Calculated properties

[r2SCAN] chalcopyrite CdGeP2 in I-42d: mass per unit volume = 4.57 g/cm^3, formation energy ΔEcp relative to the most competing phases = -18 meV/atom, cohesive energy = 3.10 eV atom⁻¹ [measured: density = 4.62 g/cm³ (chalcopyrite, from lattice constants)]
[r2SCAN] WTiO4 in P21/m: mass per unit volume = 7.60 g/cm^3, formation energy ΔEcp relative to the most competing phases = 22 meV/atom, cohesive energy = 6.69 eV atom⁻¹
[r2SCAN] Nb4Ti2Sr2Ba2O13 in Fmm2: mass per unit volume = 5.96 g/cm^3, formation energy ΔEcp relative to the most competing phases = 63 meV/atom, cohesive energy = 6.46 eV atom⁻¹, density of states at the Fermi level = 0.11 per eV per atom
[r2SCAN] Ti5Al3N9H2 in R3m: mass per unit volume = 3.66 g/cm^3, formation energy ΔEcp relative to the most competing phases = 54 meV/atom, cohesive energy = 5.86 eV atom⁻¹, density of states at the Fermi level = 0.26 per eV per atom
[r2SCAN] ErCrCoSi2 in Cmme: mass per unit volume = 7.18 g/cm^3, formation energy ΔEcp relative to the most competing phases = 63 meV/atom, density of states at the Fermi level = 0.38 per eV per atom
[r2SCAN] TiSc2Sr3O9 in P-3m1: mass per unit volume = 4.556 g/cm^3, mean NN distance = 2.157 Å, unit cell dimension a = 5.715 Å, c-axis lattice parameter = 7.018 Å, average nearest-neighbor distance at the 6-coordinate Ti site = 1.943 Å
[HSE06] MnBeTe2 in I-42d (remark: not the ground state): mass per unit volume = 4.892 g/cm^3, mean NN distance = 2.535 Å, unit cell dimension a = 6.092 Å, c-axis lattice parameter = 11.68 Å, average nearest-neighbor distance at the 4-coordinate Mn site = 2.760 Å
[r2SCAN] Ga4Bi in Imma (remark: elastically unstable): mass per unit volume = 7.66 g/cm^3
[r2SCAN] IrCr2SbO8 in Cmmm (remark: doubtful): mass per unit volume = 7.186 g/cm^3, mean NN distance = 1.956 Å, unit cell dimension a = 6.368 Å, length of lattice vector b = 6.453 Å, c-axis lattice parameter = 6.141 Å, average nearest-neighbor distance at the 6-coordinate Sb site = 1.986 Å
[r2SCAN] CuGdSb2 in P4/nmm: mass per unit volume = 8.33 g/cm^3
[r2SCAN] ordered GaSb0.5P0.5 in I-42d: mass per unit volume = 5.03 g/cm^3, formation energy ΔEcp relative to the most competing phases = 37 meV/atom, cohesive energy = 3.25 eV atom⁻¹
[PBEsol] Al2ScIn3Sb6 in Pmm2: mass per unit volume = 4.963 g/cm^3, mean NN distance = 2.728 Å, unit cell dimension a = 4.505 Å, length of lattice vector b = 13.75 Å, c-axis lattice parameter = 6.342 Å, average nearest-neighbor distance at the 4-coordinate Sc site = 2.824 Å
[r2SCAN] InPtRhHf in I-4m2: mass per unit volume = 14.42 g/cm^3, mean NN distance = 2.845 Å, unit cell dimension a = 4.232 Å, c-axis lattice parameter = 7.606 Å, average nearest-neighbor distance at the 12-coordinate Hf site = 2.894 Å
[r2SCAN+rVV10] C5H9N2O8Sm in C2221: mass per unit volume = 2.35 g/cm^3
[r2SCAN] Ir3Sc5 in P4/ncc: mass per unit volume = 8.62 g/cm^3, formation energy ΔEcp relative to the most competing phases = 16 meV/atom, cohesive energy = 6.09 eV atom⁻¹, density of states at the Fermi level = 0.77 per eV per atom
[r2SCAN+rVV10] NbHgHSe2 in P-6m2: mass per unit volume = 7.77 g/cm^3, formation energy ΔEcp relative to the most competing phases = 20 meV/atom, cohesive energy = 3.74 eV atom⁻¹
[r2SCAN+D4] tellurium tetrafluoride (TeF4) in P212121: mass per unit volume = 4.59 g/cm^3, formation energy ΔEcp relative to the most competing phases = -193 meV/atom [measured: density = 4.22 g/cm³ (orthorhombic, single crystal, pycnometry)]
[r2SCAN+rVV10] Cd6CuMoAs16 in I222: mass per unit volume = 5.95 g/cm^3, formation energy ΔEcp relative to the most competing phases = 138 meV/atom, cohesive energy = 2.79 eV atom⁻¹
[r2SCAN] Mn3V3Ge2 in Pmm2: mass per unit volume = 7.971 g/cm^3, mean NN distance = 2.336 Å, unit cell dimension a = 4.563 Å, length of lattice vector b = 4.609 Å, c-axis lattice parameter = 4.585 Å, average nearest-neighbor distance at the 14-coordinate Mn site = 2.662 Å
[r2SCAN+D4] Ra2P in I-42d: mass per unit volume = 6.14 g/cm^3, formation energy ΔEcp relative to the most competing phases = 23 meV/atom, density of states at the Fermi level = 0.18 per eV per atom
[r2SCAN] Cu5Sn in C2: mass per unit volume = 9.194 g/cm^3, mean NN distance = 2.596 Å, unit cell dimension a = 7.992 Å, length of lattice vector b = 4.588 Å, c-axis lattice parameter = 5.079 Å, conventional-cell β = 122.2 °
[r2SCAN] glassy FeZrCuSi (atomic ratio Fe:Zr:Cu:Si = 67:15:6:12) (remark: a learned potential made the glass; some cells are partly ordered): dens. = 7.13 g/cm^3
[a learned potential] Al–Si–O–N glass (18.9 at.% Al, 18.9 at.% Si, 54.8 at.% O and 7.5 at.% N): ρ_mass = 2.631 g/cm^3, number density = 78.431 atoms/nm³, ⟨CN_cation⟩ = 4.146
[r2SCAN] MnFe2Ge in F-43m: mass per unit volume = 7.87 g/cm^3